{"compound": "BaSrPtGa", "space_group": "No. 160", "method": "PBEsol", "unit cell volume (hexagonal axes) [Å³]": 414.4, "number of atoms in the cell": 12}